Calculated properties

At the r²SCAN level, Ca2HfH8 (Imm2) shows an average net Bader charge per Ca atom of 1.49 e, an average net Bader charge per Hf atom of 2.05 e and an average net Bader charge per H atom of -0.63 e. At the r²SCAN level, Hg2Zn3SSe4 (R3m) (+3.6% biaxial strain in the (11-20) plane, other dimensions held) shows a lowest q = 0 optical phonon frequency ν_opt (minus sign if imaginary) of 21.41 cm^-1. According to PET-OMat-S (machine-learned potential), Au2Ni (I4/mmm, no. 139) (remark: without LO-TO splitting) has a top zone-centre optical mode of 205 cm^-1. According to r²SCAN, SnGa2Mg2 (P4/mbm, no. 127) has a width of the photon-energy range with hyperbolic dispersion of 0.00 eV and a mean interband ε″ (800–2500 nm) of 75. According to r²SCAN, Mn4HfP2 (P42/mnm, no. 136) has a total magnetic moment per atom of 0.0 μB/atom. According to r²SCAN, Y4Au3In (P4/mmm) has an orbital-resolved DOS at EF for Y 4d (eV⁻¹ per Y atom) of 0.67, an orbital-resolved DOS at EF for Au 5d (eV⁻¹ per Au atom) of 0.089, an orbital-resolved DOS at EF for In 5s (eV⁻¹ per In atom) of 0.028 and an orbital-resolved DOS at EF for In 5p (eV⁻¹ per In atom) of 0.59. At the r2SCAN + SOC level, AgLaBaTe2Se (Cmcm, no. 63) shows an intrinsic Seebeck coefficient at 600 K of -80 uV/K and an intrinsic Seebeck coefficient at 900 K of -89 uV/K. According to r2SCAN+rVV10 with HSE06 band edges, substitutional Se on the As site in α-arsenic(III) telluride (C2/m, no. 12) (most favourable growth environment for this defect, position 4i, (x, y, z) = (0.12, 0, 0.44)) (remark: further charges may be stable) has a formation energy E_f of the defect with charge +1 for a Fermi level at the top of the valence band of 0.54 eV and a formation energy E_f of the defect with charge -1 for a Fermi level at the top of the valence band of 1.46 eV. At the r²SCAN level, MoZrHf4 (C2/m, no. 12) shows an imaginary part of the interband dielectric function at 0.5 eV of 94, an imaginary part of the interband dielectric function at 0.75 eV of 57, an imaginary part of the interband dielectric function at 1 eV of 39, an imaginary part of the interband dielectric function at 1.25 eV of 27, an imaginary part of the interband dielectric function at 1.5 eV of 20 and an imaginary part of the interband dielectric function at 2 eV of 16. According to r²SCAN, CoTa5 (Cmmm, no. 65) has an orbital-resolved DOS at EF for Ta 5d (eV⁻¹ per Ta atom) of 0.85 and an orbital-resolved DOS at EF for Co 3d (eV⁻¹ per Co atom) of 0.38. At the r2SCAN+U level, Cr2GaBaO8 (P-3, no. 147) (remark: has imaginary modes; may be too low, without LO-TO splitting) shows a maximum phonon frequency of 997 cm^-1. According to r2SCAN+rVV10, C2H6AlBr3Te (Pbcm, no. 57) has an energy separation between the two highest valence bands of 0.00 eV.